When tetragonal AlMo8 [I4/mmm] is calculated with r2SCAN meta-GGA, the unit-cell volume is 279.1 Å³ and the number of atoms in the cell is 18. We ran DFT-LDA on CdI2-type MgBr2 [P-3m1] and found that its unit-cell volume is 75.08 Å³ and its number of formula units Z is 1. When orthorhombic Mg3HgSSe3 [Amm2] is calculated with SG4, the unit-cell volume is 412.5 Å³ and the number of formula units Z is 2. We ran HSE06 hybrid DFT on hexagonal LaHgGa [P63/mmc] and found that its unit-cell volume is 153.2 Å³ and its number of atoms in the cell is 6. When trigonal RbKCu2Se2 [P-3m1] is calculated with r2SCAN meta-GGA, the unit-cell volume is 150.5 Å³, the number of formula units Z is 1 and the volume per atom is 25.09 Å³. When trigonal HgO [P3221] is calculated with HSE06+D3, the unit-cell volume is 103.6 Å³ and the number of formula units Z is 3. When Ruddlesden-Popper Sr2HfO4 [I4/mmm] is calculated with PET-OMat-S (machine-learned potential), the unit-cell volume is 217.0 Å³, the number of atoms in the cell is 14 and the volume per atom is 15.50 Å³. We ran r2SCAN meta-GGA on InBi [P4/mmm] and found that its unit-cell volume (2 atoms) is 59.66 Å³. We ran r2SCAN meta-GGA on NaLiTiTeO6 [R3] and found that its unit-cell volume (hexagonal axes, 30 atoms) is 349.1 Å³ and its volume per atom is 11.64 Å³. When tetragonal Co2B [I4/mcm] is calculated with DFT (PBEsol), the unit-cell volume (12 atoms) is 100.3 Å³. We ran vdW-DF-cx on orthorhombic CsDyZnTe3 [Cmcm] and found that its unit-cell volume is 836.2 Å³, its number of atoms in the cell is 24 and its volume per atom is 34.84 Å³. We ran DFT (PBE) on BaSb2O6 [P-31m] and found that its unit-cell volume (Z = 1) is 147.0 Å³. When scheelite-type ZrGeO4 is calculated with r2SCAN meta-GGA, the unit-cell volume is 251.5 Å³, the number of atoms in the cell is 24 and the volume per atom is 10.48 Å³. When rhombohedral GeSi3 [R3m] is calculated with DFT (PBEsol), the unit-cell volume (hexagonal axes) is 247.7 Å³, the number of atoms in the cell is 12 and the volume per atom is 20.64 Å³. We ran PBE+D3(BJ) on Ag2P [P6/mmm] and found that its unit-cell volume is 51.47 Å³ and its number of formula units Z is 1. When tetragonal Y3Ru2Pb [P4/mmm] is calculated with HSE06 hybrid DFT, the unit-cell volume is 133.5 Å³, the number of atoms in the cell is 6 and the volume per atom is 22.24 Å³.